Calculated properties

compound & symmetry & case & theory & remark & result \\
\hline
yttrium scandate & Ibca, No. 73 & Zr substituting for Y (ZrY), site 8e at 0 0.25 0.04 & HSE06 & - & transition level above valence band (+1/0) 5.06 eV; transition level below conduction band (+1/0) 0.58 eV; transition level above valence band (0/-1) 5.09 eV; transition level below conduction band (0/-1) 0.55 eV; transition level above valence band (-1/-2) 5.51 eV; transition level below conduction band (-1/-2) 0.12 eV \\
ZnGaON & Pca2₁, No. 29 & C substituting for O (CO) & r2SCAN with HSE06 band edges & - & transition level above valence band (+1/0) 0.97 eV; transition level below conduction band (+1/0) 1.71 eV; transition level above valence band (0/-1) 1.76 eV; transition level below conduction band (0/-1) 0.91 eV; transition level above valence band (-1/-2) 2.60 eV; transition level below conduction band (-1/-2) 0.08 eV \\
schafarzikite-type zinc antimonite & - & Sb-on-Zn antisite (SbZn) & HSE06 & further charges may be stable & transition level above valence band (+3/+1) 2.02 eV; transition level below conduction band (+3/+1) 1.61 eV; transition level above valence band (+1/-1) 3.28 eV; transition level below conduction band (+1/-1) 0.35 eV \\
Ruddlesden–Popper Ba₃Zr₂O₇ & - & H in an interstitial position (Hᵢ) & HSE06 & - & transition level above valence band (+1/-1) 3.36 eV; transition level below conduction band (+1/-1) 1.32 eV \\
MgZnTe₂ & P4̄m2, No. 115 & Li substituting for Zn (LiZn) & DD-RSH-CAM & further charges may be stable & transition level above valence band (0/-1) 0.21 eV; transition level below conduction band (0/-1) 2.92 eV \\
wurtzite zinc oxide & P6₃mc, No. 186 & Hf substituting for Zn (HfZn) & HSE06 & further charges may be stable & transition level above valence band (+2/+1) 2.40 eV; transition level below conduction band (+2/+1) 0.13 eV; transition level below conduction band (+1/0) 0.03 eV \\
wurtzite GaP & P63mc & P vacancy & HSE06 & further charges may be stable & transition level above valence band (+3/+1) 0.05 eV; transition level below conduction band (+3/+1) 2.12 eV; transition level above valence band (+1/-1) 1.11 eV; transition level below conduction band (+1/-1) 1.06 eV; transition level above valence band (-1/-3) 1.67 eV; transition level below conduction band (-1/-3) 0.50 eV \\
CaCN2 & R-3m & Dy on Ca's site & r2SCAN with HSE06 band edges & further charges may be stable; 4f levels left out & transition level above valence band (+1/-1) 4.00 eV; transition level below conduction band (+1/-1) 0.82 eV \\
BaLa₂ZnO₅ & I4/mcm, No. 140 & N substituting for O (NO), site 16l at 0.15 0.65 0.37 & r2SCAN with HSE06 band edges & further charges may be stable & transition level above valence band (+3/+2) 0.89 eV; transition level below conduction band (+3/+2) 3.77 eV \\
orthorhombic AsCu$_{3}$S$_{4}$ & - & Nd incorporated on the Cu sublattice, Wyckoff position 2a (0, 0.16, 0) & r2SCAN with HSE06 band edges & further charges may be stable; 4f levels left out & transition level above valence band (+2/0) 0.43 eV; transition level below conduction band (+2/0) 0.51 eV \\
β-silicon nitride & - & Ge-Si pair (GeSi–SiN) & r2SCAN & Ge_Si–Si_N(+1) can rearrange into a lower defect; the host may rearrange around Ge_Si–Si_N(+1); Ge_Si–Si_N can rearrange into a lower defect & transition level above valence band (+2/+1) 0.92 eV; transition level above valence band (+1/-1) 1.71 eV \\
xenotime yttrium phosphate & I4₁/amd, No. 141 & F substituting for O (FO) & DD-RSH-CAM & - & transition level above valence band (+1/-1) 6.35 eV; transition level below conduction band (+1/-1) 3.69 eV \\
Y2Hf2O5Se2 & I4/mmm & Se vacancy & r2SCAN with HSE06 band edges & further charges may be stable & transition level above valence band (+2/+1) 1.48 eV; transition level below conduction band (+2/+1) 1.62 eV; transition level above valence band (+1/0) 2.11 eV; transition level below conduction band (+1/0) 0.99 eV \\
Al2SiO5 & Pnnm & Si vacancy & r2SCAN with HSE06 band edges & further charges may be stable & transition level above valence band (-1/-2) 3.50 eV; transition level below conduction band (-1/-2) 3.33 eV; transition level above valence band (-2/-3) 4.02 eV; transition level below conduction band (-2/-3) 2.81 eV; transition level above valence band (-3/-4) 4.97 eV; transition level below conduction band (-3/-4) 1.85 eV \\
h-boron nitride & - & N-H pair (N_B–Hᵢ) & HSE06 & the host may rearrange around N_B–H_i(-1) & transition level above valence band (0/-1) 3.86 eV; transition level below conduction band (0/-1) 1.69 eV; transition level above valence band (-1/-2) 4.58 eV; transition level below conduction band (-1/-2) 0.97 eV \\
Cd₂SeS & P3m1, No. 156 & In substituting for Cd (InCd), site 1b at 1/3 2/3 0.48 & HSE06 & - & transition level above valence band (+1/0) 1.71 eV; transition level below conduction band (+1/0) 0.02 eV \\